Computed values

Calculations on NaCdZnF6 (P42nm) with hybrid DFT (HSE06) yield a theoretical E_g (one spin channel) of 6.99 eV. With hybrid DFT (HSE06), we obtain for rhombohedral Ag6TcF12 (R-3) a theoretical E_g (one spin channel) of 3.83 eV. Calculations on Ba3LaIr2O9 (P63/mmc) with hybrid DFT (HSE06) yield a theoretical E_g (one spin channel) of 1.49 eV. With hybrid DFT (HSE06), we obtain for monoclinic Ca3AcTi4O12 (Pm) a theoretical E_g (one spin channel) of 4.36 eV. Calculations on monoclinic Ba6P2O (P21/c) with hybrid DFT (HSE06) yield a theoretical E_g (one spin channel) of 0.85 eV. With hybrid DFT (HSE06), we obtain for tetragonal Cs2CrI4 (I4/mmm) a theoretical E_g (one spin channel) of 4.35 eV. Calculations on monoclinic Ba2ZnF7 (C2/c) with hybrid DFT (HSE06) yield a theoretical E_g (one spin channel) of 8.10 eV. With hybrid DFT (HSE06), we obtain for KPu3Br8 (Pm-3m) a theoretical E_g (one spin channel) of 5.07 eV. Calculations on tetragonal K2CoI5 (I4mm) with hybrid DFT (HSE06) yield a theoretical E_g (one spin channel) of 2.64 eV. Calculations on Cs3RbCd2F9 (P-3m1) with hybrid DFT (HSE06) yield a theoretical E_g (one spin channel) of 6.69 eV. With hybrid DFT (HSE06), we obtain for cubic Ba4LaZr3O12 (Im-3m) a theoretical E_g (one spin channel) of 5.13 eV. With hybrid DFT (HSE06), we obtain for Na2MnNpTe4 (P2/m) a theoretical E_g (one spin channel) of 2.30 eV. With hybrid DFT (HSE06), we obtain for CoMn2S4 (Fd-3m) a theoretical E_g (one spin channel) of 1.93 eV. With hybrid DFT (HSE06), we obtain for cubic NaHg3F8 (Pm-3m) a theoretical E_g (one spin channel) of 4.00 eV. Calculations on MgNi2O4 (Pnma) with hybrid DFT (HSE06) yield a theoretical E_g (one spin channel) of 3.76 eV. With hybrid DFT (HSE06), we obtain for cubic PbCrO3 (Pm-3m) a theoretical E_g (one spin channel) of 3.61 eV. With hybrid DFT (HSE06), we obtain for monoclinic K8Rh3O8 (C2/m) a theoretical E_g (one spin channel) of 1.85 eV. With hybrid DFT (HSE06), we obtain for orthorhombic MgMnVS4 (Imm2) a theoretical E_g (one spin channel) of 2.42 eV. Calculations on tetragonal Pu2N2Te (I4/mmm) with hybrid DFT (HSE06) yield a theoretical E_g (one spin channel) of 2.68 eV. With hybrid DFT (HSE06), we obtain for tetragonal Sr2FeSnO6 (P4/mmm) a theoretical E_g (one spin channel) of 2.19 eV. Calculations on monoclinic Ag3MoI2Br6 (C2/m) with hybrid DFT (HSE06) yield a theoretical E_g (one spin channel) of 2.68 eV. With hybrid DFT (HSE06), we obtain for monoclinic K2PaPuSe4 (P2/m) a theoretical E_g (one spin channel) of 2.94 eV. With hybrid DFT (HSE06), we obtain for rhombohedral Fr3Ru2O8 (R-3m) a theoretical E_g (one spin channel) of 4.01 eV.